1. ordered CuGa0.5Al0.5S1.5Se0.5 (space group P1), using the Cu2InAlS3Se cell parameters: DFT (PBEsol) frequency of the lowest Γ-point optical mode (negative values denote imaginary frequencies) 76.75 cm⁻¹
2. MgHg7SSe7 (space group P3m1): r2SCAN meta-GGA frequency of the lowest Γ-point optical mode (negative values denote imaginary frequencies) 13.10 cm⁻¹